- η-carbide-type W₃Co₃N: r²SCAN density 14.82 g/cm³, energy above competing phases 81 meV/atom, cohesive energy 6.18 eV/atom, states at Fermi level 0.58 per eV per atom
- KLi₂Sb (R-3m, #166): MACE-MPA-0+D3(BJ) (machine-learned potential) volume 26.2 Å³ per atom
- Ho(C₂O₄)F·4H₂O (C2/c, #15): r2SCAN+rVV10 shifted to the HSE06 gap (remark: 4f levels left out) onset of direct absorption at 1 per μm 5.80 eV, theoretical onset above band gap 0.10 eV, onset of direct absorption at 10 per μm 6.54 eV, direct absorption at 589 nm 0.00 per μm, efficiency of an ideal solar cell 0.5 μm thick by direct absorption 0.0 %
- Ti₃PdAu (I4mm, #107): r²SCAN field gradient Vzz (Pd) -9.82 ×10²¹ V/m², field gradient's asymmetry (Pd) 0.01, quadrupole coupling size (Pd) 157 MHz, highest NQR line (Pd) 47.0 MHz